At the DFT (r2SCAN) level, In<sub>2</sub>AlNAs<sub>2</sub> (No. 119) shows a volume of the conventional unit cell (Z = 2) of 261.1 Å³ and a volume per atom of 21.76 Å³.